r2SCAN run on MnHf6Se2 (P-62m) finished: mean-field ordering temperature = 617 K, Curie-Weiss temperature θCW = 617 K, total magnon bandwidth W_mag = 286 meV
r2SCAN run on hexagonal perovskite Ir2NiBa3O9 finished: mean-field ordering temperature = 365 K, Curie-Weiss temperature θCW = 357 K, total magnon bandwidth W_mag = 203 meV
r2SCAN run on ZnCo2Hf (P4/mmm) (remark: The state that began with all its spins parallel has lost its moments, and lies 14 meV per spin above this order in r2SCAN, which is far less than parallel spins do in the model. So its spins don't follow the model, and none of these values can be relied on) finished: mean-field ordering temperature = 667 K, Curie-Weiss temperature θCW = -444 K, total magnon bandwidth W_mag = 867 meV, maximum magnon velocity = 190 km/s
r2SCAN run on InCo2Sc6 (Immm) finished: mean-field ordering temperature = 176 K, Curie-Weiss temperature θCW = 169 K